Computed values

HSE06+D3(BJ) predicts that Zr3TiSe2Te6 in P2/m has a volume of the unit cell of 313.3 Å³ and a number of formula units Z of 1.
BKS (force field) predicts that SiO2 in Pna2_1 (remark: doubtful: it relaxed to a cell whose proportions differ from the given one's by over 8%) has a volume of the unit cell of 178.6 Å³ and a number of formula units Z of 4.
DFT-LDA gives TaRu2Pt in I-4m2 a volume of the unit cell (Z = 2) of 114.7 Å³.
hybrid DFT (HSE06) predicts that Au5In in R32 has a volume of the unit cell (hexagonal axes, 18 atoms) of 325.2 Å³ and a volume per atom of 18.07 Å³.
r2SCAN+rVV10 gives Mo2N3 in P6_3/mmc a volume of the unit cell (10 atoms) of 96.50 Å³ and a volume per atom of 9.650 Å³.
DFT (PBEsol) gives Mg3Y3RhCuZn in P-62c a volume of the unit cell of 374.1 Å³ and a number of atoms in the cell of 18.
rVV10 gives Ga4Se3S in Pm a volume of the unit cell of 198.7 Å³ and a number of formula units Z of 1.
vdW-DF-cx predicts that orthorhombic SiSe2 has a volume of the unit cell of 327.2 Å³ and a number of formula units Z of 4.
DFT (r2SCAN) gives Cs2HAuI6 in I4/mmm a volume of the unit cell of 833.3 Å³, a number of formula units Z of 2 and a volume per atom of 41.66 Å³.
DFT (r2SCAN) gives LuCd3 in Cmcm a volume of the unit cell of 359.2 Å³, a number of atoms in the cell of 16 and a volume per atom of 22.45 Å³.
DFT (PBEsol) predicts that InGa3BP5 in R3m has a volume of the unit cell (hexagonal axes) of 580.4 Å³ and a number of formula units Z of 3.
DFT (r2SCAN) gives Sr2SiO4 in Fddd a volume of the unit cell of 849.5 Å³, a number of formula units Z of 8 and a volume per atom of 15.17 Å³.
DFT (PBEsol) gives CaPdRhP2 in I-4m2 a volume of the unit cell (10 atoms) of 156.9 Å³.
PET-OMAD-S (machine-learned potential) gives rock-salt ZrC in Fm-3m a volume of the unit cell of 101.7 Å³, a number of formula units Z of 4 and a volume per atom of 12.72 Å³.
r2SCAN+rVV10 predicts that ScTa4C3F in P-3m1 has a volume of the unit cell (Z = 2) of 230.8 Å³.
r2SCAN+rVV10 predicts that Dy3NiAl3Si2 in P-62m has a volume of the unit cell of 166.5 Å³ and a number of atoms in the cell of 9.